When a substitutional Mg impurity at the Hf site paired with a substitutional Mg impurity at the Hf site (Mg_Hf–Mg_Hf) in monoclinic HfO2 in P21/c is calculated with PBE0, the binding energy of the complex (Mg_Hf′′ + Mg_Hf× ⇌ (Mg_Hf-Mg_Hf)′′, positive means attraction) is 0.67 eV.

When Si on Ga's site next to Zn on Ga's site in wurtzite GaN in P63mc is calculated with DFT (r2SCAN), the binding energy of the complex (Si_Ga• + Zn_Ga′ ⇌ (Si_Ga-Zn_Ga)×, positive means attraction) is 0.55 eV.

When Hf on Al's site next to a vacancy of O in alpha-Al2O3 in R-3c is calculated with hybrid DFT (HSE06), the binding energy of the complex (Hf_Al′ + Vac_O′′ ⇌ (Hf_Al-Vac_O)′′′, positive means attraction) is 3.47 eV.

When P on Ge's site next to interstitial H in diamond-cubic Ge in Fd-3m is calculated with hybrid DFT (HSE06), the binding energy of the complex (P_Ge• + H_i′ ⇌ (P_Ge-H_i)×, positive means attraction) is 0.82 eV.

We ran hybrid DFT (HSE06) on a vacant As site paired with a substitutional Sn impurity at the Ga site (Vac_As–Sn_Ga) in GaAs (remark: Sn_Ga–v_As(-1) can rearrange into a lower defect; Sn_Ga–v_As can rearrange into a lower defect; v_As can rearrange into a lower defect) and found that its binding energy of the complex (Sn_Ga• + Vac_As′ + e⁻ ⇌ (Sn_Ga-Vac_As)′, positive means attraction) is 1.43 eV.

We ran DFT (r2SCAN) on a substitutional Li impurity at the Zn site paired with a substitutional Hf impurity at the In site (Li_Zn–Hf_In) in InGaZnO4 in P2/m (chemically ordered alloy) and found that its binding energy of the complex (Hf_In• + Li_Zn′ ⇌ (Hf_In-Li_Zn)×, positive means attraction) is 0.48 eV.

When O at a substitutional site paired with Al at a substitutional site (O_C–Al_C) in C in Fd-3m is calculated with DFT (r2SCAN), the binding energy of the complex (Al_C× + O_C• ⇌ (Al_C-O_C)•, positive means attraction) is 4.38 eV, the binding energy of the complex (Al_C′ + O_C• ⇌ (Al_C-O_C)×, positive means attraction) is 4.42 eV, the binding energy of the complex (Al_C′ + O_C× ⇌ (Al_C-O_C)′, positive means attraction) is 3.40 eV and the binding energy of the complex (Al_C′ + O_C′ ⇌ (Al_C-O_C)′′, positive means attraction) is 3.03 eV.

When C on O's site next to Ta on Zr's site in monoclinic ZrO2 in P21/c is calculated with PBE0 (remark: the host may rearrange around C_O(+4)), the binding energy of the complex (C_O•••• + Ta_Zr• ⇌ (C_O-Ta_Zr)•••••, positive means attraction) is -0.15 eV.

We ran PBE0 on an O interstitial defect paired with a substitutional Mg impurity at the Si site (O_i–Mg_Si) in beta-Si3N4 (remark: the host may rearrange around Mg_Si–O_i(-4); Mg_Si–O_i(-4) may not be converged; Mg_Si–O_i can rearrange into a lower defect; the host may rearrange around O_i(-2)) and found that its binding energy of the complex (Mg_Si′′ + O_i′′ ⇌ (Mg_Si-O_i)′′′′, positive means attraction) is -1.33 eV.

We ran DFT (r2SCAN) on a vacant Y site paired with a substitutional F impurity at the O site (Vac_Y–F_O) in C-type Y2O3 and found that its binding energy of the complex (F_O• + Vac_Y′′′ ⇌ (F_O-Vac_Y)′′, positive means attraction) is 1.49 eV.

We ran hybrid DFT (HSE06) on a vacancy of Hf next to interstitial H in HfZrO4 in Pc (an ordered alloy) (remark: v_Hf–H_i(-5) may not be converged; v_Hf can rearrange into a lower defect) and found that its binding energy of the complex (Vac_Hf′′′′ + H_i′ ⇌ (Vac_Hf-H_i)′′′′′, positive means attraction) is 0.18 eV.

We ran PBE0 on a substitutional Mg impurity at the B site paired with a substitutional Be impurity at the B site (Mg_B–Be_B) in hexagonal BN (remark: the host may rearrange around Be_B–Mg_B(+1)) and found that its binding energy of the complex (Be_B× + Mg_B• ⇌ (Be_B-Mg_B)•, positive means attraction) is 1.04 eV.

We ran hybrid DFT (HSE06) on a substitutional Sn impurity at the Ga site paired with a substitutional Fe impurity at the Ga site (Sn_Ga–Fe_Ga) in monoclinic Ga2O3 and found that its binding energy of the complex (Fermi level at the host's own trapped hole's level, positive means attraction) is -0.38 eV, its binding energy of the complex (Fermi level in the middle of the gap, positive means attraction) is 0.03 eV, its binding energy of the complex (Fermi level at the conduction band minimum, positive means attraction) is 0.46 eV and its binding energy of the complex (neutral pair from neutral constituents, positive means attraction) is 0.85 eV.

When a Ga-vacancy complex (Vac_Si–Ga_Si) in Si is calculated with hybrid DFT (HSE06), the binding energy of the complex (Fermi level at the valence band maximum, positive means attraction) is 1.61 eV, the binding energy of the complex (Fermi level in the middle of the gap, positive means attraction) is 1.03 eV and the binding energy of the complex (neutral pair from neutral constituents, positive means attraction) is 1.60 eV.

When a Li interstitial defect paired with a substitutional N impurity at the O site (Li_i–N_O) in ZnO is calculated with hybrid DFT (HSE06), the binding energy of the complex (Fermi level in the middle of the gap, positive means attraction) is 0.58 eV, the binding energy of the complex (Fermi level at the conduction band minimum, positive means attraction) is 0.70 eV and the binding energy of the complex (neutral pair from neutral constituents, positive means attraction) is 1.84 eV.

We ran hybrid DFT (HSE06) on a substitutional F impurity at the O site paired with a substitutional Al impurity at the Sn site (F_O–Al_Sn) in rutile SnO2 and found that its binding energy of the complex (Al_Sn× + F_O• ⇌ (Al_Sn-F_O)•, positive means attraction) is 0.42 eV and its binding energy of the complex (Al_Sn′ + F_O• ⇌ (Al_Sn-F_O)×, positive means attraction) is 0.80 eV.

We ran hybrid DFT (HSE06) on a substitutional Mg impurity at the Ti site paired with a substitutional Al impurity at the Ti site (Mg_Ti–Al_Ti) in anatase TiO2 in I41/amd (remark: the host may rearrange around Al_Ti–Mg_Ti(0)) and found that its binding energy of the complex (neutral pair from neutral constituents, positive means attraction) is 1.43 eV.

When a vacant O site paired with a substitutional N impurity at the O site (Vac_O–N_O) in C-type Sc2O3 is calculated with PBE0 (remark: N_O–v_O(+6) may not be converged), the binding energy of the complex (N_O•••• + Vac_O•• ⇌ (N_O-Vac_O)••••••, positive means attraction) is -1.53 eV.

When a vacant In site paired with a substitutional Zn impurity at the In site (Vac_In–Zn_In) in bixbyite In2O3 is calculated with PBE0 (remark: Zn_In–v_In(-4) may not be converged), the binding energy of the complex (Zn_In′ + Vac_In′′′ ⇌ (Zn_In-Vac_In)′′′′, positive means attraction) is -0.94 eV.

We ran hybrid DFT (HSE06) on a vacant Ge site paired with a substitutional Sn impurity at the Ge site (Vac_Ge–Sn_Ge) in zincblende SiGe in F-43m (chemically ordered alloy) (remark: Sn_Ge–v_Ge(-2) can rearrange into a lower defect; Sn_Ge(0) can rearrange into a lower defect; v_Ge(-3) can rearrange into a lower defect) and found that its binding energy of the complex (Fermi level at the conduction band minimum, positive means attraction) is 0.20 eV.

When a substitutional Y impurity at the Ca site paired with a substitutional La impurity at the Ca site (Y_Ca–La_Ca) in cubic CaF2 is calculated with DFT (r2SCAN) (remark: the host may rearrange around La_Ca–Y_Ca(0); the host may rearrange around La_Ca(-1)), the binding energy of the complex (La_Ca′ + Y_Ca• ⇌ (La_Ca-Y_Ca)×, positive means attraction) is 1.00 eV.

When a substitutional Y impurity at the Al site paired with a substitutional Ga impurity at the Al site (Y_Al–Ga_Al) in AlN is calculated with hybrid DFT (HSE06), the binding energy of the complex (Ga_Al× + Y_Al• ⇌ (Ga_Al-Y_Al)•, positive means attraction) is 0.01 eV and the binding energy of the complex (Ga_Al× + Y_Al× ⇌ (Ga_Al-Y_Al)×, positive means attraction) is -0.01 eV.

When a Cu interstitial defect paired with a substitutional Ga impurity at the Si site (Cu_i–Ga_Si) in low quartz (SiO2) is calculated with PBE0 (remark: the host may rearrange around Ga_Si–Cu_i(-2); the host may rearrange around Cu_i(-1)), the binding energy of the complex (Ga_Si′ + Cu_i′ ⇌ (Ga_Si-Cu_i)′′, positive means attraction) is -0.23 eV.

We ran hybrid DFT (HSE06) on a substitutional O impurity at the P site paired with a substitutional N impurity at the P site (O_P–N_P) in InP and found that its binding energy of the complex (N_P× + O_P• ⇌ (N_P-O_P)•, positive means attraction) is 0.13 eV, its binding energy of the complex (N_P× + O_P× ⇌ (N_P-O_P)×, positive means attraction) is 0.12 eV and its binding energy of the complex (N_P× + O_P× + e⁻ ⇌ (N_P-O_P)′, positive means attraction) is 0.24 eV.

We ran hybrid DFT (HSE06) on Sr on La's site next to interstitial H in hexagonal La2O3 in P-3m1 and found that its binding energy of the complex (Fermi level in the middle of the gap, positive means attraction) is 0.27 eV, its binding energy of the complex (Fermi level at the conduction band minimum, positive means attraction) is -0.08 eV and its binding energy of the complex (neutral pair from neutral constituents, positive means attraction) is 4.73 eV.